Computed values

formula & space group & theory & result \\
\hline
orthorhombic perovskite neodymium scandium oxide & - & PBE & unit cell volume 264.2 Å³; number of atoms in the cell 20 \\
InGa3P3As & P3m1 & PET-MAD-S 1.6 (machine-learned potential) & unit cell volume 177.9 Å³; number of formula units Z 1 \\
AlCuK4F8 & C2/m & PET-OMat-S (machine-learned potential) & unit cell volume (Z = 2) 458.6 Å³ \\
PtGdGe3 & Cmmm & PBE+U & unit cell volume 410.0 Å³; number of formula units Z 4 \\
Al10Cu2PtIr3 & Amm2 & r2SCAN & unit cell volume (32 atoms) 448.0 Å³ \\
L21 GaNi2Ti & - & PET-OMAD-S (machine-learned potential) & unit cell volume (Z = 4) 196.3 Å³ \\
BeMg3S2Se2 & R3m & PBEsol & unit cell volume (hexagonal axes) 527.7 Å³; number of atoms in the cell 24 \\
Sc6O5 & C2/m & SevenNet-l3i5 (machine-learned potential) & unit cell volume 270.9 Å³; number of formula units Z 2 \\